formula & symmetry & case & functional & remark & result \\
\hline
Ba$_{2}$CaSe$_{3}$ & Fddd, No. 70 & - & r2SCAN+rVV10 & - & ⟨V$_{Bader}$⟩(Ba) 27.7 Å3; ⟨V$_{Bader}$⟩(Ca) 15.0 Å3; ⟨V$_{Bader}$⟩(Se) 41.6 Å3 \\
ordered InGa$_{0.5}$Al$_{0.5}$O$_{3}$ & P$\bar{6}$m2, No. 187 & +1.6% biaxial strain parallel to (0001) & r2SCAN & - & volume per atom 11.4 Å³ per atom \\
Ir$_{4}$InSn$_{6}$ & I$\bar{4}$2m, No. 121 & - & r2SCAN & - & plasma energy 3.07 eV; rms electron group velocity at E$_{F}$ 5.41 ×10⁵ m/s; resistivity–mean free path product (ρλ) 30.3 ×10⁻¹⁶ Ω m²; plasma frequency along the direction where it is lowest 1.83 eV; largest intraband plasma frequency 3.53 eV; figure of merit ρλ along the optimal transport axis 23.3 ×10⁻¹⁶ Ω m² \\
Ho$_{2}$RhGe$_{2}$ & C2/m, No. 12 & - & r2SCAN & - & volume per atom 20.2 Å³ per atom \\
VNbCN & R$\bar{3}$m, No. 166 & - & PBEsol & - & lowest ω$_{opt}$(Γ) (< 0 if imaginary) 116.1 cm⁻¹; phonon contribution to the basal-plane electrical resistivity at room temperature 39.49 μΩ-cm; phonon resistivity ρ$_{ph}$ parallel to c at room temperature 64.89 μΩ-cm; electron-phonon interaction constant lambda 0.979; electron mean free path (EMFP) at room temperature 2.245 nm \\
NbTa$_{2}$Mo$_{3}$ & Amm2, No. 38 & - & PET-OMAD-S (machine-learned potential) & - & lowest ω$_{opt}$(Γ) (< 0 if imaginary) 112.6 cm⁻¹ \\
Tl$_{2}$Pb$_{3}$Br$_{8}$ & C2/m, No. 12 & - & r2SCAN+rVV10 shifted to the HSE06 gap & - & refractive index n (λ → ∞) 2.10; clamped-ion dielectric permittivity ε(∞) 4.41; refractive index at a wavelength of 589 nm 2.20; Δn(λ → ∞) 0.042; birefringence at 589 nm 0.057; V-number 14 \\
TaNb2Au & Cmmm & - & r2SCAN & - & mean atoms-in-molecules (AIM) charge on Ta 0.03 e; mean atoms-in-molecules (AIM) charge on Nb 0.40 e; mean atoms-in-molecules (AIM) charge on Au -0.84 e \\
Sc(0001) on O-ended PtCoO2(01−11) (delafossite structure) & - & - & r2SCAN+rVV10 & - & metal–substrate distance 0.88 angstrom \\
HfAu$_{6}$Zn & C2/m, No. 12 & - & r2SCAN & - & ρλ along the worst axis 27.0 ×10⁻¹⁶ Ω m² \\
ordered ZnSe$_{0.5}$S$_{0.5}$ & P3m1, No. 156 & interstitial S & HSE06 & - & (1+/0) thermodynamic transition level above the valence band edge 0.24 eV; (1+/0) thermodynamic transition level below the conduction band edge 2.41 eV; (0/2-) thermodynamic transition level above the valence band edge 2.42 eV; (0/2-) thermodynamic transition level below the conduction band edge 0.24 eV \\
tetragonal NbTe$_{4}$ (100)/tetragonal TaTe$_{4}$ (100) stack & - & - & r2SCAN+rVV10 & - & interfacial work of separation 0.541 J m-2; shortest nearest-neighbour distance across the interface 2.96 angstrom; work function difference (NbTe$_{4}$ minus TaTe$_{4}$) -0.0309 eV \\
SnF$_{4}$ & I4/mmm, No. 139 & Sb atom occupying a Sn lattice site, optimal growth conditions for forming the defect & r2SCAN+rVV10 with HSE06 band edges & - & defect formation energy of the +1 charge state for E$_{F}$ at the valence band edge -3.40 eV; defect formation energy of the -1 charge state for E$_{F}$ at the valence band edge 5.96 eV \\
CsRb$_{2}$IrBr$_{6}$ & Pmmn, No. 59 & - & r2SCAN+rVV10 & - & main component V$_{zz}$ of the EFG tensor at Cs 3.67 ×10²¹ V/m²; η of the EFG at Cs 0.41; magnitude of the Cs quadrupole coupling constant 0.305 MHz; highest zero-field quadrupole resonance frequency of the Cs nuclei 0.064 MHz; main component V$_{zz}$ of the EFG tensor at Rb 2.59 ×10²¹ V/m²; η of the EFG at Rb 0.53 \\
ZrIrCuZn & I$\bar{4}$m2, No. 119 & - & PBEsol & without LO-TO splitting & maximum zone-center phonon frequency (no LO-TO splitting) 237 cm⁻¹ \\
BaB$_{2}$O$_{4}$ & R$\bar{3}$c, No. 167 & (0001) face, Ba termination above B$_{3}$O$_{6}$, from the bulk band edges & r2SCAN & - & surface electron affinity 0.52 eV \\
majindeite (Mg$_{2}$Mo$_{3}$O$_{8}$) & - & Dy atom occupying a Mg lattice site, 2b site (1/3, 2/3, 0.39), under the growth conditions most favorable for the defect & r2SCAN with HSE06 band edges & further charges may be stable & defect formation energy E^f for a mid-gap Fermi level 0.27 eV \\
cubic BAs (110)/cubic Si (111) stack & - & - & r2SCAN+rVV10 & - & shortest nearest-neighbour distance across the interface 2.05 angstrom \\
ScMnP & Pnma, No. 62 & - & r2SCAN & - & magnetic moment per atom 0.99 μB per atom \\
ordered Ga$_{0.75}$Al$_{0.25}$As$_{0.25}$Sb$_{0.5}$P$_{0.25}$ & Pm, No. 6 & - & rSCAN & doubtful: it includes the strain energy of another functional's geometry & enthalpy of mixing ΔH$_{mix}$ from the Pmm2 end members Ga$_{3}$AlAsSb$_{3}$ and Ga$_{3}$AlAsP$_{3}$ 17.77 meV per atom \\
HfTiCoCu & F-43m & - & r2SCAN & - & ⟨V$_{Bader}$⟩(Hf) 14.3 Å3; ⟨V$_{Bader}$⟩(Ti) 11.0 Å3; ⟨V$_{Bader}$⟩(Co) 18.4 Å3; ⟨V$_{Bader}$⟩(Cu) 17.1 Å3 \\
Cd$_{3}$SnTe$_{4}$ & I$\bar{4}$2m, No. 121 & in the unit cell of Zn$_{3}$SnTe$_{4}$ & LDA & - & lowest ω$_{opt}$(Γ) (< 0 if imaginary) -47.59 cm⁻¹ \\
Rb$_{2}$WO$_{4}$ & C2/m, No. 12 & - & r2SCAN & - & convex hull distance ΔE$_{hull}$ 0.0 meV per atom; cohesive energy 5.34 eV/atom; density ρ 4.86 g/cm3; spin-orbit-corrected formation energy per atom -2.357 eV/atom \\
Br₄Cl₂RuTl₂ & C2/m & (010) in-plane biaxial strain of -2.25% & r2SCAN & - & DOS near E$_{F}$ (about ±0.2 eV) 0.174 states/eV per atom; spin polarization near the Fermi level -99.57 %; largest local magnetic moment (spin contribution) 1.499 Bohr magnetons; strain energy per atom 2.783 meV per atom; average in-plane stress (tensile positive) -0.594 GPa \\